First-principles data

Crystal; Symmetry; Method; Unscreened free-electron (Drude) plasma energy [eV]; Minimum unscreened ħω_p over polarizations [eV]; Lowest plasmon energy ħω_pl [eV]; Q_LSP (−ε′/ε″) at 633 nm; αs (opaque sample) [%]; VLT (10 nm film) [%]
Al1 Ga4 Zn4; I4/mmm; DFT-r2SCAN; 10.77; 10.64; 13.67; 1.5; 10; 8